Computed values

r2SCAN+rVV10 gives K₃Ce₂VS₆ (space group C2/m) a cohesive energy of 4.73 eV/atom and a density of 3.53 g/cm³.